Task: estimate the HSE06 result for Ga4As3P(110) (P-43m, cubic) (outermost layer Ga2AsP, subsurface Ga2As2, from the bulk band edges).
Answer: surface electron affinity 3.70 eV

Q: What does HSE06 give for the (10-2) surface of CuAuSeS3 (P21/m) (ending in half a plane of Se2S4 over S, from the bulk band edges)?
A: The surface electron affinity is 5.08 eV.

Task: estimate the r2SCAN result for rubidium diuranate(100) (P21/c, monoclinic) (outermost layer Rb, subsurface O, from the bulk band edges).
Answer: surface electron affinity 1.08 eV

Q: What does r2SCAN give for the (010) surface of CdHgZn2Te4 (Cm) (6.6 Å film)?
A: The surface electron affinity is 3.53 eV.

Q: What does HSE06 give for the (001) surface of Li3TaO4 (P2/c) (ending in Li3TaO4 over Li3TaO4, from the bulk band edges)?
A: The surface electron affinity is 1.56 eV.

Task: estimate the HSE06+D3 result for a two-dimensional crystal of scandium sesquiselenide (P-3m1, trigonal) (1L nanosheet).
Answer: surface electron affinity 4.63 eV

Task: estimate the r2SCAN result for cesium lead fluorocarbonate(0001) (P-6m2, hexagonal) (outermost layer CsF, subsurface PbCO3, from the bulk band edges).
Answer: surface electron affinity -0.49 eV

Q: What does r2SCAN+rVV10 give for InSiS3(0001) (P-31m, trigonal) (outermost layer 3 S, subsurface Si, from the bulk band edges)?
A: The surface electron affinity is 4.76 eV.

Task: estimate the HSE06 result for La3WO7(001) (P21/m, monoclinic) (outermost layer half a layer of O, subsurface O and O, from the bulk band edges).
Answer: surface electron affinity 2.16 eV

Task: estimate the HSE06 result for zinc hexafluoroantimonate(001) (P-1, triclinic) (outermost layer F, subsurface F, F and Sb, from the bulk band edges).
Answer: surface electron affinity 5.85 eV

Q: What does r2SCAN give for IrSiTe(010) (P21/c, monoclinic) (12.5 Å thin film)?
A: The surface electron affinity is 4.80 eV.

Q: What does HSE06 give for Rb2ReBr6(110) (Fm-3m, cubic) (11.1 Å thin film) (remark: not the ground state)?
A: The surface electron affinity is 4.11 eV.

Task: estimate the HISS result for a sheet of KSnFI2 (P21/m) (1 layer).
Answer: surface electron affinity 2.58 eV

Q: What does r2SCAN give for DyPS4(112) (I41/acd, tetragonal) (outermost layer S, subsurface half a layer of S and S, from the bulk band edges) (remark: 4f levels left out)?
A: The surface electron affinity is 4.28 eV.

Task: estimate the r2SCAN+U result for MgZnCoF6(10-10) (P-31c, trigonal) (outermost layer ZnCoF4, subsurface Mg2F4, from the bulk band edges).
Answer: surface electron affinity 2.42 eV

Q: What does HSE06 give for CaLa2Cu2O6(101) (I4/mmm, tetragonal) (outermost layer CuO, subsurface O, from the bulk band edges)?
A: The surface electron affinity is 2.06 eV.

Q: What does BLYP give for ZrHgS2(11-20) (R-3m, rhombohedral) (5.4 Å thin film)?
A: The surface electron affinity is 3.98 eV.

Q: What does r2SCAN give for the (001) surface of RuGa2 (Fddd) (ending in RuGa2 over RuGa2, from the bulk band edges)?
A: The surface electron affinity is 3.84 eV.

Q: What does r2SCAN+U give for barium nickel tantalate(01-12) (P-3m1, trigonal) (outermost layer half a layer of O, subsurface Ba, from the bulk band edges)?
A: The surface electron affinity is 1.77 eV.

Task: estimate the HSE06 result for the (11-20) surface of skutterudite Co2Ge3S3 (R-3) (ending in S over Ge, from the bulk band edges).
Answer: surface electron affinity 3.78 eV

Task: estimate the HSE06 result for BaSrCu2O4(100) (Amm2, orthorhombic) (outermost layer BaCuO2, subsurface SrCuO2, from the bulk band edges).
Answer: surface electron affinity 0.87 eV

Task: estimate the HSE06+D3(BJ) result for a sheet of ZrSnTe4 (Cmc21) (2 layers).
Answer: surface electron affinity 3.93 eV

Q: What does HSE06 give for Ag2GaAlSe4(101) (I-4, tetragonal) (outermost layer Se, subsurface Ga, from the bulk band edges)?
A: The surface electron affinity is 4.36 eV.

Task: estimate the r2SCAN result for calcium metatantalate(10-1) (C2/m, monoclinic) (outermost layer O, subsurface O and TaO, from the bulk band edges).
Answer: surface electron affinity 2.77 eV